{"formula": "AuGa", "sg": "P63/mmc", "xc": "PET-MAD-S 1.6 (machine-learned potential)", "unit cell volume [Å³]": 75.20, "number of formula units Z": 2}
{"formula": "monoclinic AcLiS₂", "sg": "P2₁/c, monoclinic", "xc": "r2SCAN+rVV10", "unit cell volume (Z = 4) [Å³]": 375.0, "volume per atom [Å³]": 23.44}